Computed values

GGA-PBEsol gives MgZn2Se3 (I-4m2) (on the lattice of MgZn2S3) a minimum optical phonon frequency ω_min at the Γ point (imaginary modes negative) of 24.66 cm⁻¹, a ⟨ε∞⟩ of 6.276, a directionally averaged long-wavelength refractive index of 2.505 and a refractive index difference ne − no of -0.034.
GGA-PBEsol predicts that LuNi2Ge2 (I4/mmm) has a formation enthalpy of -0.69 eV/atom.